amorphous Sn16.3Zn10.5Al9.7Ga2.3O61.2 was studied in r2SCAN+rVV10 (remark: a learned potential made the glass; this method failed its lab check; its conductivities tend to be low), where its harmonic (Allen-Feldman) thermal conductivity at 100 K equals 0.419 W m⁻¹ K⁻¹, its harmonic (Allen-Feldman) thermal conductivity at 150 K equals 0.569 W m⁻¹ K⁻¹, its harmonic (Allen-Feldman) thermal conductivity at 200 K equals 0.677 W m⁻¹ K⁻¹, its harmonic (Allen-Feldman) thermal conductivity at 250 K equals 0.754 W m⁻¹ K⁻¹, its harmonic (Allen-Feldman) thermal conductivity at 400 K equals 0.879 W m⁻¹ K⁻¹ and its harmonic (Allen-Feldman) thermal conductivity at 500 K equals 0.918 W m⁻¹ K⁻¹.